With DFT (r2SCAN), we obtain for tetragonal PdCaO2 (space group P4/mmm, #123) a net magnetic moment of 0.00 μB/formula unit.

With DFT (r2SCAN), we obtain for hexagonal V3Li2TeO8 (space group P6_3mc, #186) a net magnetic moment of 0.00 μB/formula unit.

With DFT (r2SCAN), we obtain for NaMg3NbAs4 (space group P-43m) a net magnetic moment of 0.00 μB/formula unit.

With DFT-PBEsol, we obtain for rhombohedral Al5NiCo2 (space group R-3m, #166) (remark: another spin order may be lower) a net magnetic moment of 3.13 μB/formula unit.

With DFT (r2SCAN), we obtain for orthorhombic Cs2SO4 (space group Pnma, #62) a net magnetic moment of 0.00 μB/formula unit.

With r2SCAN+D4, we obtain for trigonal HfOS (space group P3m1, #156) a net magnetic moment of 0.00 μB/formula unit.

Calculations on orthorhombic CoZr3 (space group Pnma, #62) with DFT (r2SCAN) yield a net magnetic moment of 0.00 μB/formula unit.

With hybrid DFT (HSE06), we obtain for trigonal Ru2HfSr3O9 (space group P-3m1, #164) (remark: another spin order may be lower) a net magnetic moment of 4.00 μB/formula unit.

Calculations on rhombohedral MnCa2I6 (space group R-3, #148) with PBEsol+U+SOC (remark: other calculations of this phase find no net moment) yield a net magnetic moment of 5.00 μB/formula unit.

With HSE06+D3, we obtain for monoclinic ZrS3 (space group P2_1/m, #11) a net magnetic moment of 0.00 μB/formula unit.

With DFT-PBE, we obtain for CaMgMn (space group Pnma) (remark: another spin order may be lower) a net magnetic moment of 3.8 μB/formula unit.

With rMS-RPBEl, we obtain for PuIn2 (space group P6/mmm) (remark: not the ground state) a net magnetic moment of 6.0 μB/formula unit.